We ran r²SCAN on KRh2SbTe3 (Pm) and found that its conventional cell volume (Z = 1) is 217.3 Å³ and its volume per atom is 31.05 Å³.
We ran GGA-PBEsol on AgHg2InSe2S2 (Fmm2) and found that its conventional cell volume (32 atoms) is 842.9 Å³ and its volume per atom is 26.34 Å³.
We ran PET-OMat-S (machine-learned potential) on willemite-II silicon nitride (I-43d) and found that its unit cell volume (28 atoms) is 273.3 Å³.
We ran r2SCAN+rVV10 on SrGe3Se4 (Pm) and found that its unit cell volume (Z = 1) is 197.1 Å³.
We ran GGA-PBEsol on YPd2Be3 (Pmmm) and found that its unit cell volume (Z = 1) is 80.94 Å³.
When LaYO3 (lanthanum yttrium oxide) (P3m1) is calculated with AM05, the unit cell volume is 73.92 Å³ and the number of atoms in the cell is 5.
We ran HSE on CrBiO4 (C2/c) (remark: doubtful: it relaxed to a cell whose proportions differ from the given one's by over 8%) and found that its cell volume is 326.0 Å³ and its number of formula units Z is 4.
We ran r²SCAN on Cd5SnSe4Te2 (Pmm2) and found that its unit cell volume (Z = 1) is 310.6 Å³.
We ran GGA-PBE on MoC (P63/mmc) and found that its unit-cell volume is 41.89 Å³ and its number of formula units Z is 2.
We ran r2SCAN+rVV10 on HgMo3Se6 (C2/m) and found that its unit-cell volume (Z = 4) is 902.4 Å³.
We ran r2SCAN+rVV10 on Ni5In (Cmmm) and found that its unit-cell volume is 141.7 Å³, its number of formula units Z is 2 and its volume per atom is 11.81 Å³.
When AgZn2AlTe4 (I-42m) is calculated with HSEsol, the volume of the unit cell is 461.8 Å³, the number of formula units Z is 2 and the volume per atom is 28.86 Å³.